Crystal, Space group, Method, States at the Fermi level [per eV per atom]
BiFePtO6, P-31c, r²SCAN+U, 0.072
Hf6C5O, C2/m, r2SCAN meta-GGA, 0.18
SrPtSn, Pnma, r2SCAN meta-GGA, 0.39
UNiSn, F-43m, r2SCAN meta-GGA, 0.17
Sc2TiIr5B2, P4/mbm, r2SCAN meta-GGA, 0.24
Ti5Fe4In, P4/mmm, r2SCAN meta-GGA, 0.71
YSc11, P6/mmm, r2SCAN meta-GGA, 1.04
CaIn2Ga4, Cmcm, r2SCAN meta-GGA, 0.28
Co5Ir, C2/m, r2SCAN meta-GGA, 0.86
Au8InSi2, C2/m, r2SCAN meta-GGA, 0.28
V7Si, I4/mmm, r2SCAN meta-GGA, 1.35
La7Rh4Ir, Cm, r2SCAN meta-GGA, 0.60
Pt5AgP, P4/mmm, r2SCAN meta-GGA, 0.72
Ca2NiSn3, Cm, r2SCAN meta-GGA, 0.58
BaMgZn2, Pnma, r2SCAN meta-GGA, 0.49
YMg8Ag4, I4/mmm, r2SCAN meta-GGA, 0.47
Y2Ni3AuGa4, P-4m2, r2SCAN meta-GGA, 0.55
ScHfRu2, P4/mmm, r2SCAN meta-GGA, 0.40
Zr5Bi, Cmmm, r2SCAN meta-GGA, 0.99
CaFeZr2N4, Cmcm, r2SCAN meta-GGA, 0.27
Ca2Pd3Sn4, Cmce, r2SCAN meta-GGA, 0.40
CaBiMgO4, Imma, r2SCAN meta-GGA, 0.23
La3NiPd2Sn3, P-62m, r2SCAN meta-GGA, 0.23
Pd5Te6, C2/m, r2SCAN meta-GGA, 0.62
CaMg15In4, P4/mmm, r2SCAN meta-GGA, 0.45
Ta2S3, P2_1/m, r2SCAN meta-GGA, 0.45
Zr4AlSnN2, P-6m2, r2SCAN meta-GGA, 0.38
Zr2CuAs3, P-4m2, r2SCAN meta-GGA, 0.29
NbAu4Zn, P4/mmm, r2SCAN meta-GGA, 0.47
MgSb3, Pmm2, r²SCAN+rVV10, 0.30
V5GaAl2, I4/mmm, r2SCAN meta-GGA, 0.85
WFe2Ni6, C2/m, r2SCAN meta-GGA, 0.90